First-principles data

hexagonal AcCdIn (space group No. 186) by r²SCAN+rVV10 => unit-cell volume 180.2 Å³, number of atoms in the cell 6
ZrCu2In (space group Fm-3m) by PBEsol => unit-cell volume 255.5 Å³, number of atoms in the cell 16, volume per atom 15.97 Å³
L21 Fe2MnGa (space group No. 225) by HSE12s (remark: not the ground state; doubtful) => volume of the conventional unit cell 238.2 Å³, number of atoms in the cell 16
cubic AgSb2 (space group No. 205) by r2SCAN => conventional cell volume (12 atoms) 309.8 Å³, volume per atom 25.82 Å³
hexagonal Ba3O (space group No. 193) by r2SCAN => unit cell volume 349.5 Å³, number of formula units Z 2
Cu (space group Im-3m) by PET-OMAD-S (machine-learned potential) => cell volume V 22.72 Å³, number of atoms in the cell 2, volume per atom 11.36 Å³
tetragonal SrAl2ZrO6 (space group No. 121) by MACE-MPA-0 (machine-learned potential) => cell volume 209.3 Å³, number of atoms in the cell 20
cubic Sm3Ni4Ge4 (space group No. 217) by PBE => unit cell volume (Z = 2) 399.3 Å³
monoclinic CaLi4P2 (space group No. 12) by r2SCAN => volume of the conventional unit cell 231.1 Å³, number of atoms in the cell 14
trigonal Ti4Sn2CN (space group No. 164) by PET-OMat-S (machine-learned potential) => cell volume V (8 atoms) 118.6 Å³
orthorhombic Au2SiTe3 (space group No. 36) by r²SCAN+rVV10 => unit cell volume (24 atoms) 695.8 Å³, volume per atom 28.99 Å³
monoclinic CuMoO4 (copper molybdate) (space group No. 12) by r²SCAN+U+rVV10 => cell volume 302.4 Å³, number of formula units Z 4
tetragonal K2TeO4 (potassium tellurate) (space group No. 121) by SevenNet-0+D3(BJ) (machine-learned potential) => unit-cell volume (14 atoms) 364.5 Å³
monoclinic ordered Sn0.75Ge0.25C (space group No. 6) by PET-OMat-S (machine-learned potential) => unit cell volume (8 atoms) 127.0 Å³, volume per atom 15.88 Å³
rhombohedral TlAl3TeO8 (space group No. 166) by r²SCAN+rVV10 => unit cell volume (hexagonal axes) 579.9 Å³, number of formula units Z 3, volume per atom 14.87 Å³
cubic RuCuP (space group No. 216) by r2SCAN => volume of the unit cell (12 atoms) 160.8 Å³, volume per atom 13.40 Å³
orthorhombic Mn5Fe5Si6 (space group No. 38) by PBE => unit cell volume (Z = 2) 379.5 Å³
cubic SrLa2O4 (space group No. 227) by r2SCAN => cell volume V 1099 Å³, number of formula units Z 8
AlInGa6P2As6 (space group Cm) by LDA => volume of the unit cell (32 atoms) 709.4 Å³, volume per atom 22.17 Å³
orthorhombic RhPO4 (rhodium phosphate) (space group No. 62) by r2SCAN => unit cell volume 254.9 Å³, number of formula units Z 4
VSn2Se6 (space group R-3) by rVV10 (remark: not the ground state; doubtful) => unit cell volume (hexagonal axes) 673.4 Å³, number of atoms in the cell 27, volume per atom 24.94 Å³
tetragonal CaAg2InS4 (space group No. 121) by r2SCAN => volume of the unit cell 353.6 Å³, number of formula units Z 2, volume per atom 22.10 Å³
orthorhombic ScAg2Au (space group No. 59) by r2SCAN => unit cell volume (Z = 2) 144.0 Å³
tetragonal Sr2Au4Zn3Al (space group No. 115) by r2SCAN => unit cell volume 212.8 Å³, number of atoms in the cell 10
cubic Ba2TiSnO6 (space group No. 225) by PBEsol => volume of the conventional unit cell 530.4 Å³, number of formula units Z 4, volume per atom 13.26 Å³
orthorhombic Ga3AlAsP2Sb (space group No. 39) by PET-OMat-S (machine-learned potential) => unit cell volume 754.6 Å³, number of formula units Z 4
orthorhombic Al3Sb2P (space group No. 36) by MACE-MPA-0 (machine-learned potential) => cell volume (24 atoms) 630.4 Å³
orthorhombic LaRhO3 (lanthanum rhodate) (space group No. 62) by B3LYP => volume of the conventional unit cell (Z = 4) 257.6 Å³, volume per atom 12.88 Å³
ceria (CeO2) by PBEsol => cell volume V 157.3 Å³, number of atoms in the cell 12
monoclinic NbMoO4 (space group No. 13) by r2SCAN => unit cell volume (12 atoms) 139.4 Å³, volume per atom 11.62 Å³
trigonal Li3CuAg2At6 (space group No. 157) by r2SCAN => unit cell volume 432.2 Å³, number of atoms in the cell 12, volume per atom 36.01 Å³
anti-CdI2-type tantalum hemicarbide by PBE => volume of the conventional unit cell (3 atoms) 41.94 Å³